Calculated properties

monoclinic Sn(SO₄)₂·2H₂O (P2₁/c, no. 14) by r2SCAN+rVV10 => bulk modulus B 32 GPa